Calculated properties

formula, symmetry, functional, remark, bulk over shear modulus, longitudinal sound speed [km/s], transverse sound speed [km/s], mean sound speed [km/s], Debye temperature [K], minimum lattice thermal conductivity [W/(m K)], measured
YAu₃Ga₂, C2/m, DFT-r2SCAN, "metallic, and in good metals electrons carry most of the heat", 3.34, 3.54, 1.64, 1.85, 206, 0.53, -
rhombohedral C60 polymer (C), -, r2SCAN+rVV10, -, 1.38, 7.39, 4.49, 4.96, 688, 2.0, "C (diamond, Fd-3m): longitudinal speed of sound 18500 m/s, transverse speed of sound 12.8 km/s, Debye temperature 2200 K (approximate)"
Ca₃Ge, Cmcm, DFT-r2SCAN, "metallic, and in good metals electrons carry most of the heat", 1.54, 4.65, 2.74, 3.04, 282, 0.55, -
CdCN₃H₆Br₃, C2/c, r2SCAN+rVV10, -, 2.91, 2.65, 1.29, 1.45, 175, 0.48, -
Ti6C2O, P42/mnm, DFT-r2SCAN, "metallic, and in good metals electrons carry most of the heat", 1.62, 8.68, 5.05, 5.60, 713, 1.9, -
Cs2K2B10O17, C2/c, DFT-r2SCAN, -, 1.72, 4.57, 2.62, 2.91, 365, 0.97, -
C₉H₁₃ClNO₂P, P1̄, r2SCAN+rVV10, -, 1.69, 3.44, 1.98, 2.20, 305, 0.89, -
La₆CoRh₂Pt, R3, DFT-r2SCAN, "metallic, and in good metals electrons carry most of the heat", 3.10, 2.97, 1.41, 1.59, 153, 0.34, -
Ba4Pd3Zn, Pmm2, DFT-r2SCAN, "metallic, and in good metals electrons carry most of the heat", 2.39, 2.64, 1.37, 1.53, 144, 0.30, -
La₂Rh₂AsPO₂, P4mm, DFT-r2SCAN, "metallic, and in good metals electrons carry most of the heat", 2.22, 4.72, 2.50, 2.80, 319, 0.79, -
Y4Rh7Bi6, Im-3m, DFT-r2SCAN, "metallic, and in good metals electrons carry most of the heat", 2.36, 4.12, 2.14, 2.40, 259, 0.62, -
La₃Co₂In₄, P6̄, DFT-r2SCAN, "metallic, and in good metals electrons carry most of the heat", 2.02, 3.72, 2.03, 2.27, 232, 0.51, -